Crystal & Symmetry & Method & Result \\
\hline
Pm-3m PaIr3(100) on P4/nmm LaOBr(001) & - & r2SCAN+rVV10 & shortest interatomic distance across the interface 2.66 Å; interface dipole 0.341 eV \\
BiSc5 & Cmmm & r²SCAN & reflectivity at 450 nm 42 %; reflectivity at 550 nm 43 %; reflectivity at 633 nm 46 %; reflectivity at 650 nm 46 % \\
Cs2N2Tb6Te7 & C2/m & r2SCAN+rVV10 & electron effective mass 0.45 m_0 \\
AcNaS2 & I4_1/amd & HSE & computed VBM–CBM gap 3.52 eV \\